DFT results

formula, symmetry, theory, result
Co2Sb3, R-3c, r²SCAN, modulus of the antimony nuclear quadrupole coupling e²Qq/h 339 MHz; highest-frequency Sb NQR line 101 MHz
NaBaTiNbO6, F-43m, r²SCAN, modulus of the oxygen nuclear quadrupole coupling e²Qq/h 1.18 MHz; highest-frequency O NQR line 0.344 MHz
Zr2PtBe2 intermetallic, P4/mbm, r²SCAN, modulus of the beryllium nuclear quadrupole coupling e²Qq/h 0.114 MHz; highest-frequency Be NQR line 0.060 MHz
orthorhombic CsCaI3, -, r2SCAN+rVV10, modulus of the calcium nuclear quadrupole coupling e²Qq/h 0.218 MHz; highest-frequency Ca NQR line 0.044 MHz
K2Zn2Si8O19, C2, r²SCAN, modulus of the zinc nuclear quadrupole coupling e²Qq/h 15.8 MHz; highest-frequency Zn NQR line 4.45 MHz
LaScMg6 intermetallic, P4/mmm, r²SCAN, modulus of the scandium nuclear quadrupole coupling e²Qq/h 13.3 MHz; highest-frequency Sc NQR line 2.85 MHz
Ti2Ni2AlSb, I-42d, r²SCAN, modulus of the nickel nuclear quadrupole coupling e²Qq/h 13.6 MHz; highest-frequency Ni NQR line 7.71 MHz; main component Vzz of the EFG tensor at Al -0.37 ×10²¹ V/m²; EFG asymmetry parameter η at the Al site 0.00; modulus of the aluminum nuclear quadrupole coupling e²Qq/h 1.31 MHz; highest-frequency Al NQR line 0.393 MHz
rubidium sodium titanium fluoride RbNaTiF6, P312, r²SCAN, modulus of the sodium nuclear quadrupole coupling e²Qq/h 1.74 MHz; highest-frequency Na NQR line 0.870 MHz; main component Vzz of the EFG tensor at Ti 0.28 ×10²¹ V/m²; EFG asymmetry parameter η at the Ti site 0.00; modulus of the titanium nuclear quadrupole coupling e²Qq/h 1.67 MHz; highest-frequency Ti NQR line 0.359 MHz